Simulation summary

DFT-r2SCAN gives triclinic KYP2S6 (P-1, triclinic) a shear elastic modulus of 12.1 GPa, a Young's modulus E of 31.3 GPa, a transverse contraction ratio of 0.29, a crystal density of 2.64 g cm⁻³, a bulk modulus B of 23.7 GPa and an elastic anisotropy (universal index) of 2.8.
PBEsol+DMFT predicts that trigonal VSn3Se8 (P-3m1, trigonal) has a largest persistent d-electron local moment in the paramagnet of 1.454 μB, a largest equal-time local magnetic moment of any d shell of 2.158 μB and a mass enhancement m*/m of 2.438.
PET-MAD-S 1.6 (machine-learned potential) predicts that trigonal Cs3RbK2As2 (P3m1, trigonal) has a compression modulus of 12 GPa.
DFT-r2SCAN gives cubic Ru2VGa (Fm-3m, cubic) (remark: without LO-TO splitting) an ω_max(Γ) of 252 cm^-1.
r²SCAN+rVV10 with HSE06 band edges predicts that a N_I center in tetragonal thorium nitride iodide (ThNI) (P4/nmm, tetragonal) (under the most favorable growth conditions for the defect) has a formation energy for EF in the middle of the band gap of 2.90 eV.
r²SCAN+rVV10 gives cubic Sc2GeSe4 (Fd-3m, cubic) a me* (DOS) of 1.2 m0, an effective density of states at the conduction band edge at room temperature of 3.3e+19 cm⁻³, an energy difference between the first and second conduction bands of 0.00 eV, a valence-band hole effective mass of 0.50 m0, an effective hole mass for density of states calculations of 3.3 m0 and a Nv at room temperature of 1.5e+20 cm⁻³.
vdW-DF-cx gives rhombohedral Na4BaBi2 (R-3m, rhombohedral) (remark: without LO-TO splitting) an ω_max(Γ) of 186 cm^-1.
DFT-r2SCAN predicts that orthorhombic Ag12Sn3Au (Fmm2, orthorhombic) has a crystal density of 10.41 g cm⁻³, an average nearest-neighbor distance ⟨dNN⟩ of 2.922 angstrom, a unit-cell edge length a of 9.601 angstrom, a cell length b of 11.91 angstrom, a c-axis lattice parameter of 10.30 angstrom and a ⟨dNN⟩ (Sn site, 12-fold coordination) of 2.977 angstrom.
DFT-r2SCAN predicts that rhombohedral AuMnO2 (R-3m, rhombohedral) has a magnetization M of 1.00 μB per atom.
DFT-HSE06 predicts that a Ca_Pt center in rhombohedral Ca2Pt3O8 (R-3m, rhombohedral) (remark: further charges may be stable) has a (-1/-2) double acceptor level above the valence band of 1.00 eV and a (-1/-2) double acceptor level below the conduction band of 1.91 eV.
DFT-r2SCAN predicts that orthorhombic ScVB3 (Cmcm, orthorhombic) has a shear elastic modulus of 207 GPa, a Young's modulus E of 477 GPa, a transverse contraction ratio of 0.15, a crystal density of 4.46 g cm⁻³, a bulk modulus B of 226 GPa and an elastic anisotropy (universal index) of 0.12.
r²SCAN+rVV10 gives hexagonal Zr2W3N6 (P6_3/mcm, hexagonal) a theoretical band gap of 0.00 eV.
DFT-r2SCAN gives the (101) surface of SmCuP2 (I4/mmm) (ending in half a plane of P over P and Cu) an E_surf of 1.22 J m⁻².
r²SCAN+rVV10 gives the (100) face of tetragonal Ba2HfTe2S2 (I4/mmm, tetragonal) (outermost layer Ba2HfTe2S2, subsurface Ba2HfTe2S2, from the bulk band edges) an E_vac − E_CBM of 4.21 eV.
GAM predicts that TaRhAl (Imma) has a mean atomic volume of 15.3 Å3/atom.
HSE06+D3 gives monoclinic Si2HCl5 (P2_1/c, monoclinic) (remark: doubtful: the result may have an error that comes from the set-up or the analysis) a mean first-shell distance at the Si site of 1.752 angstrom.
DFT-r2SCAN predicts that rhombohedral SrNbF6 (R-3m, rhombohedral) has a theoretical minimum direct band gap of 0.84 eV.
DFT-r2SCAN gives RhPtSb4 (P21/c) a lightness in the CIE L*a*b* color space of 80, an a* coordinate in CIELAB color space of -1, a CIELAB yellow-blue coordinate b* of -1 and a chroma C* of 2.
r²SCAN shifted to the HSE06 gap+SOC predicts that rhombohedral RbTl2Np3O12 (R-3m, rhombohedral) has an ordinary-ray index of refraction at a wavelength of 589 nm of 2.49 and a nc(589 nm) of 2.22.
r²SCAN+U shifted to the HSE06 gap predicts that Rb2KFeOF5 (I4mm) has an energy at which direct absorption first reaches 1 per micrometre of 3.87 eV, a theoretical offset of the absorption onset above the band gap of 0.26 eV, an energy at which direct absorption first reaches 10 per micrometre of 5.28 eV, a direct absorption coefficient at 589 nm of 0.00 per μm and an ideal solar cell efficiency for a 0.5 μm thick absorber with direct absorption only of 0.1 %.
Experiment gives CuGaTe2 (I-42d) a refractive index of 3.3 (chalcopyrite). r²SCAN+rVV10 shifted to the HSE06 gap predicts that chalcopyrite copper gallium ditelluride (I-42d, tetragonal) has an ordinary-ray index of refraction at a wavelength of 589 nm of 4.07 and a nc(589 nm) of 4.09.
DFT-r2SCAN predicts that the Mössbauer signal from 193Ir nuclei in orthorhombic Nb14IrPt (Cmmm, orthorhombic) has an Ir IS vs. Ir metal of 1.68 mm/s.
SG4 predicts that orthorhombic NbRh (Pmma, orthorhombic) has a D(E) averaged from about 0.4 eV below to about 0.4 eV above EF of 0.909 states/eV per atom.
r²SCAN with HSE06 band edges predicts that a C_O center in rhombohedral Y6MoO12 (R-3, rhombohedral) (18f site at (0.03, 0.22, 0.4), most favorable growth conditions for the defect) (remark: further charges may be stable) has an energy of formation for net charge +4 with the electron chemical potential at the VBM of -5.85 eV and an energy of formation for net charge +3 with the electron chemical potential at the VBM of -3.47 eV.
DFT-r2SCAN gives LaNi2PtB (Imma) (remark: metallic, and in good metals electrons carry most of the heat) a K/G of 2.60, a longitudinal acoustic velocity of 4.63 km/s, a shear-wave speed cs of 2.34 km/s, a Debye velocity of 2.62 km/s, a θD of 312 K and a κph,min of 0.83 W/m·K.
DFT-r2SCAN gives hexagonal ZrNiP (P-6m2, hexagonal) an average volume of zirconium atoms by Bader partitioning of 13.3 Å3, an average volume of nickel atoms by Bader partitioning of 13.5 Å3 and an average volume of phosphorus atoms by Bader partitioning of 17.4 Å3.
DFT-HSE06 gives orthorhombic Ba2ZnO3 (Immm, orthorhombic) (at the lattice parameters of Sr2ZnO3) a theoretical direct band gap of 1.673 eV.
DFT-r2SCAN predicts that hexagonal Nd3AgSiS7 (P6_3, hexagonal) (evaluated at temperature T = 600 K) has a frequency at 50% cumulative lattice thermal conductivity for 100 nm grains of 47 cm^-1 and a frequency at 90% cumulative lattice thermal conductivity for 100 nm grains of 101 cm^-1.
optB88-vdW gives hexagonal cobalt monoboride (CoB) (P-6m2, hexagonal) (at the lattice parameters of RuB) a lowest q = 0 optical phonon frequency ν_opt (minus sign if imaginary) of 302.5 cm^-1.
DFT-r2SCAN predicts that rhombohedral Rb3(B12H12)Cl (R-3m, rhombohedral) has an elastic tensor component C11 of 32.1 GPa, an elastic tensor component C12 of 11.6 GPa, an elastic tensor component C13 of 10.8 GPa, an elastic tensor component C33 of 28.4 GPa, an elastic tensor component C44 of 14.7 GPa and an elastic tensor component C14 of 0.7 GPa.
DFT-r2SCAN gives Ba3Sr2CaPd3Ag3 (C2) a min. Ca–1NN distance of 3.140 angstrom and a distance from calcium to the furthest atom in its first coordination sphere of 3.536 angstrom.
DFT-r2SCAN gives Ti6CoTe2 (P-62m) a zz component of the Co electric-field-gradient tensor in its principal axis system of 5.76 ×10²¹ V/m², a (Vxx − Vyy)/Vzz at the Co site of 0.00, a Co quadrupolar coupling constant CQ (absolute value) of 58.5 MHz, a Co NQR frequency ν_NQR (highest line) of 12.5 MHz, a zz component of the Te electric-field-gradient tensor in its principal axis system of -5.57 ×10²¹ V/m² and a (Vxx − Vyy)/Vzz at the Te site of 0.00.